Simulation summary

## rubidium barium orthophosphate (Pnma)
r²SCAN results
magnetization M: 0.00 μ_B/atom

## Mg₂Sc₃Ag (P4/mmm)
GGA-PBEsol results
c-axis resistivity–mean free path product: 13.56 10⁻¹⁶ Ω m²

## Cr₃RhIr₄ (I4/mmm)
r²SCAN results
Cr 3d orbital occupancy per atom: 5.0
DOS-weighted average of E − EF over occupied Cr 3d states: -2.14 eV
Rh 4d orbital occupancy per atom: 8.2
DOS-weighted average of E − EF over occupied Rh 4d states: -3.37 eV
Ir 5d orbital occupancy per atom: 7.9
DOS-weighted average of E − EF over occupied Ir 5d states: -3.40 eV

## AgCu7 (P4/mmm)
r²SCAN results
E_f: 0.05 eV atom⁻¹

## Y₆Fe₂Al (Immm)
r²SCAN results
Bader partial charge averaged over Y sites: 1.04 e
Bader partial charge averaged over Fe sites: -1.93 e
Bader partial charge averaged over Al sites: -2.41 e

## PdGeTe₃ (C2/m)
HSE results
calculated minimum direct energy gap: 0.68 eV
calculated band gap with SOC: 0.53 eV
calculated lowest direct energy gap with spin–orbit effects: 0.72 eV

## Ce3OsI3 (P21/m)
r²SCAN+rVV10 results
electron density-of-states effective mass: 4.0 m_0
effective density of states in the conduction band at 300 K: 2e+20 cm^-3
energy difference from the first conduction band to the next with the same spin: 0.00 eV
effective mass of holes: 11 m_0
hole DOS mass mdh: 8.2 m_0
VB effective density of states at 300 K: 5.9e+20 cm^-3

## Sr2MnHfSe5 (Cmc21)
r²SCAN+rVV10 results
electron density-of-states effective mass: 0.90 m_0
effective density of states in the conduction band at 300 K: 2.1e+19 cm^-3
energy difference from the first conduction band to the next with the same spin: 0.18 eV
effective mass of holes: 1.9 m_0
hole DOS mass mdh: 2.1 m_0
VB effective density of states at 300 K: 7.7e+19 cm^-3

## lanthanum manganese oxide (Pm3̄m)
r²SCAN+U results
small-sphere absorption in water over the 400–700 nm range: 13 μm²/μm³
small-sphere absorption in water over the 700–1350 nm range: 22 μm²/μm³

## Ag₂Al₂TeS₃ (C2), p-type carriers
r²SCAN with spin–orbit coupling results
Seebeck coefficient (1e+18 cm⁻³ doping, 600 K): 782 μV/K
Seebeck coefficient (1e+19 cm⁻³ doping, 600 K): 584 μV/K
Seebeck coefficient (1e+20 cm⁻³ doping, 600 K): 386 μV/K
Seebeck coefficient (1e+21 cm⁻³ doping, 600 K): 190 μV/K

## MnAu₄In (P4/mmm)
r²SCAN with spin–orbit coupling results
magnetic anisotropy energy density: -0.60 MJ/m³

## CuCoP (P4/nmm)
GGA-PBEsol results
min. optical phonon freq. at Γ (imag. as negative): 78.75 1/cm

## La6P2NS3 (C2/m)
r²SCAN+rVV10 results
ε1 at 633 nm: 3.1
imaginary permittivity ε″ at 633 nm: 0.73

## Bi3SbS6, (110) film, about 8 Å thick (on the ordered crystal's own axes), with O for the outermost S
HSEsol results
calculated band-gap energy: 1.71 eV

## LaRhC₂ (P4₁), n-type conduction
r²SCAN with spin–orbit coupling results
remark: The undoped crystal's own electrons and holes change the coefficient by 10 μV/K or more up to 10²⁰ per cm³ at 300 K, up to 10²¹ at 600 K and up to 10²¹ at 900 K, and the second set's often at heavier doping and lower temperature too. Those values, of which some even have their sign reversed, hang on the gap, and on giving electrons and holes the same relaxation time. r2SCAN can close a real gap. HSE06 gives these bands a gap of 0.19 eV
Seebeck coefficient (1e+18 cm⁻³ doping, 900 K): 19 μV/K
Seebeck coefficient (1e+19 cm⁻³ doping, 900 K): 17 μV/K
Seebeck coefficient (1e+21 cm⁻³ doping, 900 K): -112 μV/K

## Fe₅Zn₂Al (I4/mmm)
r²SCAN results
Fe-3d N(EF) per eV per Fe atom: 0.50
Zn-3d N(EF) per eV per Zn atom: 0.009
Al-3p N(EF) per eV per Al atom: 0.20

## CaFe₂AsP (I4mm)
r²SCAN results
remark: metallic, and in good metals electrons carry most of the heat
ratio of bulk to shear moduli (K/G): 1.94
P-wave velocity VP: 4.58 km/s
transverse wave speed cT: 2.53 km/s
mean sound velocity vm: 2.82 km/s
θ_Debye: 324 K
theoretical minimum κL: 0.80 W/m-K

## BaNiCl₆ (R3̄m), at 1 GPa
GGA-PBEsol results
mean atomic volume: 22.5 A^3/atom

## LuYO₃ (C2), (110) surface plane, terminated by Lu₃O₃ over YO₃, from the bulk band edges
r²SCAN results
surface ionisation energy: 5.15 eV

## CuPd₂Se₂ (Ibam)
r²SCAN results
absorptive part of the interband relative permittivity at 3 eV: 8.9
absorptive part of the interband relative permittivity at 5 eV: 6.0

## Mg₂BeZnSe₄ (I4̄2m)
PET-MAD-S 1.6+D3(BJ) (machine-learned potential) results
min. optical phonon freq. at Γ (imag. as negative): 83.55 1/cm

## NbMoO₄ (Cmmm)
r²SCAN+U results
bulk modulus K: 222 GPa

## NbSe₂(0001) [P6₃/mmc] on an Y₂SiO₅(101̄) [C2/c] substrate
r²SCAN+rVV10 results
closest atomic contact across the interface: 2.95 Å
interface dipole Δ: -0.61 eV

## Sc3RhInGa2Ge2 (Amm2)
r²SCAN results
small-sphere absorption in water over the 400–700 nm range: 9.7 μm²/μm³
small-sphere absorption in water over the 700–1350 nm range: 3.5 μm²/μm³